BaNi2SnSb in #129; r²SCAN; energy above hull 108 meV/atom; cohesive energy 3.92 eV/atom; states at Fermi level 0.60 per eV per atom; unenhanced Sommerfeld coefficient 7.05 mJ/(mol K²); density 7.52 g/cm³; formation energy with spin-orbit coupling -0.493 eV/atom
Zr4Al11Ge in #47; r²SCAN; energy above hull 22 meV/atom; cohesive energy 4.63 eV/atom; states at Fermi level 0.29 per eV per atom; unenhanced Sommerfeld coefficient 11.0 mJ/(mol K²); density 4.44 g/cm³